Computed values

Ge6AsN7 (space group P31c)
functional: HSE06
volume of the conventional unit cell: 365.7 Å³
number of atoms in the cell: 28

Cs4LiAg3Te2S2 (space group P2, no. 3)
functional: HSE06+D3
cell volume V (12 atoms): 349.0 Å³